DFT results

[DFT-r2SCAN] BaSrCaMgSi2O8 (P3m1): main component V_zz of the EFG tensor at Ba = -14.7 ×10²¹ V/m², EFG asymmetry parameter η at the Ba site = 0.00, magnitude of C_Q(Ba) = 84.2 MHz, highest NQR transition frequency for Ba = 42.1 MHz, main component V_zz of the EFG tensor at Sr = -5.10 ×10²¹ V/m², EFG asymmetry parameter η at the Sr site = 0.00
[r2SCAN+U] Na3Li2Cu3Ti4O12 (C2/m): bulk modulus B_0 = 111 GPa
[r2SCAN+U] MoZr2Ba3O9 (C2/m): single-crystal elastic constant C11 = 278 GPa, single-crystal elastic constant C12 = 96.2 GPa, single-crystal elastic constant C13 = 115 GPa, single-crystal elastic constant C22 = 303 GPa, single-crystal elastic constant C23 = 106 GPa, single-crystal elastic constant C33 = 277 GPa
[r2SCAN+rVV10] amorphous Si67La19Al14 oxide (remark: a learned potential made the glass): minimum thermal conductivity at 300 K (Cahill-Pohl model) = 0.94 W m⁻¹ K⁻¹, high-temperature k_min from the Cahill model = 1.1 W m⁻¹ K⁻¹, longitudinal acoustic velocity = 5.24 km/s, shear sound velocity = 2.97 km/s
[LC-ωPBE] Sc3Ga2N5 (C2/m): calculated smallest direct gap = 7.357 eV
[r2SCAN+rVV10 with HSE06 band edges] PdTa2S6 (C2/m), W atom occupying a Ta lattice site: (+1/0) charge transition level above the VBM = 0.26 eV, donor ionization energy (+1/0) = 0.05 eV
[r2SCAN+U] PtMnNiO5 (Cc): volume = 10 Å3/atom
[DFT-r2SCAN] amorphous 32.6Al2O3·22.5B2O3·45SiO2 (remark: a learned potential made the glass): static dielectric constant = 5.561